{"compound": "SbInO3", "space_group": "#161", "method": "vdW-DF-cx", "volume per atom [Å3/atom]": 14}